With r2SCAN + SOC, we obtain for holes in tetragonal BaO2 (space group I4/mmm) a S (900 K, doping 1e+18 cm⁻³) of 906 uV/K, a S (900 K, doping 1e+19 cm⁻³) of 708 uV/K, a S (900 K, doping 1e+20 cm⁻³) of 510 uV/K and a S (900 K, doping 1e+21 cm⁻³) of 315 uV/K.
Calculations on free carriers (electrons) in MgO6SnTe (space group P321, no. 150) with r2SCAN + SOC yield a S (900 K, doping 1e+18 cm⁻³) of -499 uV/K, a S (900 K, doping 1e+19 cm⁻³) of -304 uV/K and a S (900 K, doping 1e+20 cm⁻³) of -131 uV/K.
Calculations on free carriers (electrons) in FO3SeY (space group P21/m, no. 11) with r2SCAN + SOC yield a S (900 K, doping 1e+18 cm⁻³) of -736 uV/K, a S (900 K, doping 1e+19 cm⁻³) of -538 uV/K, a S (900 K, doping 1e+20 cm⁻³) of -341 uV/K and a S (900 K, doping 1e+21 cm⁻³) of -158 uV/K.
With r2SCAN + SOC, we obtain for electrons in Nd(OH)2Cl (space group P21/m) a S (900 K, doping 1e+18 cm⁻³) of -650 uV/K, a S (900 K, doping 1e+19 cm⁻³) of -452 uV/K, a S (900 K, doping 1e+20 cm⁻³) of -261 uV/K and a S (900 K, doping 1e+21 cm⁻³) of -108 uV/K.
Calculations on electrons in MgAl2S4 (space group Pnma) with r2SCAN + SOC yield a S (900 K, doping 1e+18 cm⁻³) of -646 uV/K, a S (900 K, doping 1e+19 cm⁻³) of -448 uV/K, a S (900 K, doping 1e+20 cm⁻³) of -253 uV/K and a S (900 K, doping 1e+21 cm⁻³) of -92 uV/K.
With HSE06 + SOC, we obtain for holes in ScInSe3 (space group Cmc21) a S (900 K, doping 1e+18 cm⁻³) of 614 uV/K, a S (900 K, doping 1e+19 cm⁻³) of 421 uV/K, a S (900 K, doping 1e+20 cm⁻³) of 233 uV/K and a S (900 K, doping 1e+21 cm⁻³) of 94 uV/K.
With HSE06 + SOC, we obtain for free carriers (electrons) in Cd2CuGaSe4 (space group I-42m, no. 121) a S (900 K, doping 1e+18 cm⁻³) of -366 uV/K, a S (900 K, doping 1e+19 cm⁻³) of -183 uV/K and a S (900 K, doping 1e+20 cm⁻³) of -63 uV/K.
With r2SCAN + SOC, we obtain for free carriers (electrons) in Ni2In-type BaH2 a S (900 K, doping 1e+18 cm⁻³) of -657 uV/K, a S (900 K, doping 1e+19 cm⁻³) of -459 uV/K, a S (900 K, doping 1e+20 cm⁻³) of -265 uV/K and a S (900 K, doping 1e+21 cm⁻³) of -103 uV/K.
Calculations on p-type carriers in HNaO8P2Zn2 (space group P-1, no. 2) with HSE06 + SOC (remark: The holes are so heavy that they may hop rather than move in bands, which the calculation assumes) yield a S (900 K, doping 1e+18 cm⁻³) of 840 uV/K, a S (900 K, doping 1e+19 cm⁻³) of 642 uV/K, a S (900 K, doping 1e+20 cm⁻³) of 444 uV/K and a S (900 K, doping 1e+21 cm⁻³) of 247 uV/K.
Calculations on free carriers (electrons) in HgSe2Zn (space group I-42d, no. 122) with HSE06 + SOC yield a S (900 K, doping 1e+18 cm⁻³) of -327 uV/K and a S (900 K, doping 1e+19 cm⁻³) of -153 uV/K.
With r2SCAN + SOC, we obtain for p-type carriers in AgGeInSe4 (space group I-4, no. 82) a S (900 K, doping 1e+18 cm⁻³) of 764 uV/K, a S (900 K, doping 1e+19 cm⁻³) of 570 uV/K, a S (900 K, doping 1e+20 cm⁻³) of 374 uV/K and a S (900 K, doping 1e+21 cm⁻³) of 187 uV/K.
Calculations on p-type carriers in langasite-type Ba3O14P2TeZn3 with HSE06 + SOC yield a S (900 K, doping 1e+18 cm⁻³) of 799 uV/K, a S (900 K, doping 1e+19 cm⁻³) of 600 uV/K, a S (900 K, doping 1e+20 cm⁻³) of 402 uV/K and a S (900 K, doping 1e+21 cm⁻³) of 203 uV/K.